DFT results

With DFT-r2SCAN, we obtain for β-divanadium nitride (space group P3̄1m) a magnetic moment of 0.00 μB per formula unit.
Calculations on monoclinic Ta₃Te₅ (space group C2/m) with r2SCAN+rVV10 yield a magnetic moment of 0.00 μB per formula unit.
With DFT-r2SCAN, we obtain for triclinic Al₄Fe₃Mn₂ (space group P1) a magnetic moment of 0.00 μB per formula unit.
With r2SCAN+U, we obtain for rhombohedral Rh₂CoGeO₆ (space group R3) (remark: the magnetic order is undecided) a magnetic moment of 3.0 μB per formula unit.
Calculations on cubic PtEuGe (space group P2₁3) with DFT-HSE06 yield a magnetic moment of 7.00 μB per formula unit.
Calculations on cubic Al₃Co₄Si (space group Im3̄m) with PBEsol+SOC (remark: other calculations of this phase find no net moment) yield a magnetic moment of 1.34 μB per formula unit.
With r2SCAN+rVV10, we obtain for monoclinic VHf₂Te₆ (space group C2/m) a magnetic moment of 0.00 μB per formula unit.
Calculations on tetragonal Al₅Pd₂Hf (space group I4/mmm) with DFT-r2SCAN yield a magnetic moment of 0.00 μB per formula unit.
Calculations on SiS2 (space group Fdd2) with HSE06+D3 yield a magnetic moment of 0.00 μB per formula unit.
With DFT-r2SCAN, we obtain for α′-Ca(BH4)2 (space group I-42d) a magnetic moment of 0.00 μB per formula unit.
Calculations on cubic CoMoSi (space group F4̄3m) with revPBE (remark: another spin order may be lower) yield a magnetic moment of 0.68 μB per formula unit.
With r2SCAN+rVV10, we obtain for orthorhombic CuSr₄NaSb₂Te₂ (space group Pmmn) a magnetic moment of 0.00 μB per formula unit.
With r2SCAN+rVV10, we obtain for NaBa2IO6 (space group Fm-3m) a magnetic moment of 0.00 μB per formula unit.
With DFT-r2SCAN, we obtain for cubic ZnCo₂Nb (space group Fm3̄m) (remark: other calculations of this phase find no net moment) a magnetic moment of 1.07 μB per formula unit.
Calculations on tetragonal CdLiCsTe₂ (space group I4̄m2) with r2SCAN+rVV10 yield a magnetic moment of 0.00 μB per formula unit.
Calculations on Li3Nb4Ru3RhGe4 (space group P-43m) with DFT-HSE06 yield a magnetic moment of 0.00 μB per formula unit.